With MACE-MPA-0+D3(BJ) (machine-learned potential), we obtain for orthorhombic In4GaPAs4 (Imm2, No. 44) a unit cell volume (20 atoms) of 538.8 Å³.
With r²SCAN, we obtain for tetragonal La5NiAg4 (P4/mmm, No. 123) a unit cell volume (10 atoms) of 265.0 Å³.
Calculations on tetragonal NdTiGe (P4/nmm, No. 129) with r²SCAN yield a unit cell volume of 136.1 Å³ and a number of atoms in the cell of 6.
With r²SCAN, we obtain for monoclinic MnNiSi2 (P21, No. 4) a unit cell volume (8 atoms) of 90.16 Å³.
Calculations on rock-salt gallium nitride (Fm-3m, No. 225) with PBE+D3 yield a unit cell volume of 76.26 Å³ and a number of atoms in the cell of 8.
Calculations on VRh3 (Pm-3m) with r²SCAN yield a unit cell volume of 53.96 Å³ and a number of formula units Z of 1.
With HISS+SOC, we obtain for hexagonal BaSrNi2O6 (P-6m2, No. 187) a unit cell volume of 124.0 Å³ and a number of formula units Z of 1.
With PBEsol, we obtain for orthorhombic Pb3HgS4 (Amm2, No. 38) a unit cell volume (Z = 4) of 820.5 Å³.